DFT results

When Sm5Si3C (space group P63/mcm) is calculated with DFT-r2SCAN, the average Sm Bader charge is 1.48 e, the average Si Bader charge is -1.83 e and the average C Bader charge is -1.94 e.

We ran DFT-r2SCAN on CrCuAu6 (space group P4/mmm, No. 123) and found that its ε_2^inter(3 eV) is 9.3 and its ε_2^inter(5 eV) is 5.5.

We ran HISS on TiNb3S4Se4 (space group P3m1, No. 156) (under 3 GPa) and found that its net magnetization is 0.2 μB/atom.

When n-type conduction in HfTi2O6 (space group C2/m, No. 12) is calculated with HSE06 + spin-orbit coupling, the (PF/τ)_max (300 K, abs(S) ≥ 100 μV/K) is 9.5 ×10¹⁰ W/(m K² s).